Crystal; Symmetry; Functional; Result
w-AsB; -; r2SCAN; "cell volume V 54.68 Å³; number of atoms in the cell 4"
NiO6Pb2W; I4/m; r2SCAN; cell volume V (Z = 2) 250.9 Å³
Br2KPTi; P-6m2; PBEsol; "cell volume V 138.4 Å³; number of formula units Z 1; volume per atom 27.68 Å³"
NiPdO3; R-3; r2SCAN+U; "cell volume V (hexagonal axes) 309.3 Å³; number of formula units Z 6"
U5Si2P2; Cmce; r2SCAN; "cell volume V 818.6 Å³; number of formula units Z 4"
FeMg2O6W; P1; r2SCAN+U; "cell volume V 107.2 Å³; number of atoms in the cell 10"
AgIn3Sr2; P3m1; r2SCAN; cell volume V (6 atoms) 176.6 Å³
O6Ra2SeZn; Fm-3m; PBEsol; "cell volume V (Z = 4) 530.2 Å³; volume per atom 13.25 Å³"
Al3Cu2NiSc2Zr; Amm2; vdW-DF3-opt1; "cell volume V 287.0 Å³; number of atoms in the cell 18"
PrB2C2; P4/mbm; r2SCAN; "cell volume V 113.0 Å³; number of formula units Z 2; volume per atom 11.30 Å³"
AgSbSr; P6_3/mmc; r2SCAN+rVV10; cell volume V (6 atoms) 168.0 Å³
Cl13H3N2Si2; P1; r2SCAN+rVV10; "cell volume V 464.0 Å³; number of atoms in the cell 20; volume per atom 23.20 Å³"